Simulation summary

MACE-MPA-0 (machine-learned potential) gives fcc calcium [Fm-3m] a volume of the unit cell of 170.5 Å³, a number of atoms in the cell of 4 and a volume per atom of 42.62 Å³.
DFT (PBEsol) gives AlGa2ScIn2N6 [Cm] a conventional cell volume (Z = 2) of 310.9 Å³ and a volume per atom of 12.95 Å³.
DFT (r2SCAN) gives GaCu2Pd5 [P4/mmm] a volume of the unit cell (8 atoms) of 111.5 Å³.
MACE-MPA-0 (machine-learned potential) predicts that Zr2MgIn [I4/mmm] has a unit cell volume (Z = 2) of 176.7 Å³.
r2SCAN+rVV10 gives GaAuCl5 [C2/c] a cell volume of 738.1 Å³ and a number of formula units Z of 4.
DFT (r2SCAN) predicts that lead fluoride (PbF2) [I4/mmm] has a unit cell volume (6 atoms) of 87.84 Å³ and a volume per atom of 14.64 Å³.
MACE-MPA-0 (machine-learned potential) gives CaCu5-type Co5La a unit-cell volume of 87.53 Å³, a number of formula units Z of 1 and a volume per atom of 14.59 Å³.
r2SCAN+rVV10 predicts that RhGaF6 [C2/m] has a unit cell volume of 189.0 Å³, a number of atoms in the cell of 16 and a volume per atom of 11.81 Å³.
DFT (r2SCAN) predicts that ZrHf [Pmma] has a volume of the conventional unit cell of 91.68 Å³ and a number of formula units Z of 2.
r2SCAN+rVV10 gives IrRhLi2 [P-6m2] a cell volume of 52.24 Å³ and a number of atoms in the cell of 4.
DFT (PBEsol) gives PdCl3F [Cm] a cell volume of 390.2 Å³ and a number of atoms in the cell of 20.
DFT (PBE) gives BaSrZr2O6 [Fm-3m] a conventional cell volume (40 atoms) of 595.2 Å³ and a volume per atom of 14.88 Å³.
vdW-DF-cx predicts that AlIr6Cd5 [Immm] has a unit cell volume (24 atoms) of 383.8 Å³.
DFT (r2SCAN) gives NbCo2B2 [I4/mmm] a conventional cell volume (10 atoms) of 95.50 Å³.
SevenNet-0 (machine-learned potential) predicts that Ta2BiInO8 [P-1] has a cell volume V of 315.6 Å³ and a number of atoms in the cell of 24.
hybrid DFT (HSE06) predicts that In6P3NSb2 [P3m1] has a cell volume V of 320.7 Å³ and a number of formula units Z of 1.
DFT (r2SCAN) predicts that SnGaInCdAs4 [I-4] has a unit cell volume (16 atoms) of 429.9 Å³.
hybrid DFT (HSE06) gives BaNiF6 [R-3m] a cell volume V (hexagonal axes) of 330.1 Å³ and a number of atoms in the cell of 24.
r2SCAN+rVV10 gives Ga2PbSiS6 [P1] a unit cell volume of 227.8 Å³ and a number of formula units Z of 1.
DFT (PBEsol) predicts that SnAl6ZnN8 [P-42m] has a unit-cell volume (16 atoms) of 178.7 Å³ and a volume per atom of 11.17 Å³.
r2SCAN+rVV10 gives CdHgSBr [Cmmm] a cell volume of 857.3 Å³ and a number of atoms in the cell of 32.
DFT (PBEsol) gives RbIrS2 [R-3m] a unit cell volume (hexagonal axes, 12 atoms) of 245.2 Å³.
r2SCANh predicts that ordered Mg0.6Cd0.4Te [C2] has a conventional cell volume of 683.4 Å³ and a number of atoms in the cell of 20.
DFT (PBE) gives Bi3Ga2In [I-4m2] a unit cell volume of 428.8 Å³, a number of atoms in the cell of 12 and a volume per atom of 35.73 Å³.